Calculated properties

At the DFT-r2SCAN level, Yb (Fm-3m) shows a states at the Fermi level of 0.75 per eV per atom.

At the r2SCAN+rVV10 level, BaAuSb (I41md) shows an electrons per atom (filled shells, Ba 5p) of 6.0, a band centre from the Fermi level (filled shells, Ba 5p) of -13.90 eV, an electrons per atom (filled shells, Au 5d) of 9.8, a band centre from the Fermi level (filled shells, Au 5d) of -4.85 eV, an electrons per atom (filled shells, Sb 5s) of 1.8 and a band centre from the Fermi level (filled shells, Sb 5s) of -9.44 eV.

At the r2SCAN + spin-orbit coupling level, holes in TeSe2 (P21) (remark: The undoped crystal's own electrons and holes change the coefficient by 10 μV/K or more up to 10¹⁸ per cm³ at 900 K, and the second set's often at heavier doping and lower temperature too. Those values hang on the gap, and on giving electrons and holes the same relaxation time. r2SCAN usually makes a gap too narrow. HSE06 gives these bands a gap of 1.25 eV) shows a Seebeck coefficient at 300 K (doping 1e+18 per cm³) of 473 μV/K, a Seebeck coefficient at 300 K (doping 1e+19 per cm³) of 282 μV/K, a Seebeck coefficient at 300 K (doping 1e+20 per cm³) of 131 μV/K and a Seebeck coefficient at 300 K (doping 1e+21 per cm³) of 33 μV/K.

According to DFT-r2SCAN, TaYbEu2O6 (C2/m) has a mean Bader charge (Eu) of 1.71 e, a mean Bader charge (Yb) of 1.93 e, a mean Bader charge (Ta) of 2.98 e and a mean Bader charge (O) of -1.39 e.

At the DFT-r2SCAN level, the S_P–O_P complex in GaP (remark: the host may rearrange around O_P–S_P(0)) shows a transition level above valence band (+2/0) of 0.55 eV.

At the AM05 level, RuCrSb2 (Pmc21) (spins up-up-down-down) shows a density of states within about 0.4 eV of the Fermi level of 0.728 states/eV per atom and a largest spin moment on one atom of 2.472 μB.

According to Boltzmann equation in the hybrid HSE06, with Li's mass set to 85.5, LiLaF4 (I41/a) (temperature: 300, mass of: Li, mass: 85.5) has a mean lattice thermal conductivity at 300 K by the Boltzmann equation in HSE06, with one element's mass changed of 2.86 W/(m K), a lattice thermal conductivity in its best direction at 300 K by the Boltzmann equation in HSE06, with one element's mass changed of 3.22 W/(m K), a lattice thermal conductivity in its worst direction at 300 K by the Boltzmann equation in HSE06, with one element's mass changed of 2.68 W/(m K), a ratio of the best direction's lattice thermal conductivity to the worst's at 300 K by the Boltzmann equation in HSE06, with one element's mass changed of 1.20, a mean lattice thermal conductivity with one isotope of each element at 300 K by the Boltzmann equation in HSE06, with one element's mass changed of 2.89 W/(m K) and a mean width of the phonons, as a share of their frequency, at 300 K by the Boltzmann equation in HSE06, with one element's mass changed of 4.10 %.

According to DFT-HSE06, AmFe2Ra3O9 (P-3m1) has a sizes of the largest moments within atomic spheres (Fe) of 3.91 μB, a sizes of the largest moments within atomic spheres (Am) of 3.71 μB and a sizes of the largest moments within atomic spheres (O) of 0.12 μB.

According to r2SCAN + spin-orbit coupling, electrons in Tl3ScF6 (Fm-3m) has a Seebeck coefficient at 300 K (doping 1e+18 per cm³) of -609 μV/K, a Seebeck coefficient at 300 K (doping 1e+19 per cm³) of -411 μV/K, a Seebeck coefficient at 300 K (doping 1e+20 per cm³) of -220 μV/K and a Seebeck coefficient at 300 K (doping 1e+21 per cm³) of -67 μV/K.

According to DFT-r2SCAN, In3Ni2Sr2 (C2/m) has a mean Bader basin volume (Sr) of 20.8 Å³, a mean Bader basin volume (Ni) of 20.7 Å³ and a mean Bader basin volume (In) of 27.5 Å³.

At the anisotropic Eliashberg theory in r2SCAN level, Al4Ge2SiBS4 (P3m1) (spin-orbit: if heavy) shows a superconducting temperature by anisotropic Eliashberg theory in r2SCAN, with any correction for spin-orbit coupling of 0.6 K.

According to r2SCAN+rVV10, In5GaBr6 (C2/m) has an electrons per atom (filled shells, In 5s) of 1.8, a band centre from the valence band top (filled shells, In 5s) of -3.38 eV, an electrons per atom (filled shells, In 5p) of 1.0, an electrons per atom (filled shells, Ga 4s) of 1.9, a band centre from the valence band top (filled shells, Ga 4s) of -3.74 eV and an electrons per atom (filled shells, Ga 4p) of 0.9.